BaRu2BGe2 in P4/mmm was studied in SOGGA, where its mean atomic volume equals 17.4 Å^3/atom. orthorhombic Y2Zn3Si in Pmm2 was studied in r2SCAN, where its mean atomic volume equals 20.0 Å^3/atom. Within HSE06, rhombohedral In4NAs3 in R3m (-0.8% biaxial strain in the (0001) plane) is found to have a mean atomic volume of 24.7 Å^3/atom. Within r²SCAN+rVV10, C15H19NO4S in P21 is found to have a mean atomic volume of 9.0 Å^3/atom. AlBAs2 in R3m was studied in PBEsol, where its mean atomic volume equals 18.1 Å^3/atom. Within r²SCAN+rVV10, rhombohedral (S8)3(AsBr3) in R3m is found to have a mean atomic volume of 26.4 Å^3/atom. Within TM, hexagonal BaZrAs2 in P63/mmc is found to have a mean atomic volume of 26.1 Å^3/atom. Ca2PdPt5Al4 in Cmmm was studied in HSE06, where its mean atomic volume equals 17.7 Å^3/atom. tetragonal CsCaP in P4/nmm (-0.5% biaxial strain in the (001) plane) was studied in BEEF-vdW, where its mean atomic volume equals 35.7 Å^3/atom. Within r²SCAN+rVV10, tetragonal MgIn2SnAs4 in I-42m is found to have a mean atomic volume of 27.7 Å^3/atom. orthorhombic Ir5Al3 in Cmmm was studied in HSE06, where its mean atomic volume equals 13.7 Å^3/atom. Within r2SCAN, monoclinic Pt2InSi2 in C2/m is found to have a mean atomic volume of 17.1 Å^3/atom. orthorhombic Ca6Pd5Cu in Immm was studied in r2SCAN, where its mean atomic volume equals 21.6 Å^3/atom. monoclinic Ga2Te2Se in Cc was studied in r²SCAN+rVV10, where its mean atomic volume equals 29.4 Å^3/atom. Within PET-OMat-S (machine-learned potential), tetragonal HfRh6Ga in P4/mmm is found to have a mean atomic volume of 14.8 Å^3/atom. C18H16N2O in P-1 was studied in r²SCAN+rVV10, where its mean atomic volume equals 8.9 Å^3/atom.